Computed values

With PET-MAD-S 1.6 (machine-learned potential), we obtain for TaRhO4 [I41md, no. 109] a unit cell volume of 268.7 Å³, a number of atoms in the cell of 24 and a volume per atom of 11.20 Å³.
Calculations on Ti5Si2Sb [I4/mcm] with GGA-PBEsol yield a unit cell volume (Z = 4) of 514.9 Å³.
With r²SCAN-L, we obtain for Au4PdY [F-43m, no. 216] a unit cell volume of 468.2 Å³ and a number of atoms in the cell of 24.
Calculations on CoS2 [Pa-3, no. 205] with GGA-PBE yield a unit cell volume (12 atoms) of 167.0 Å³.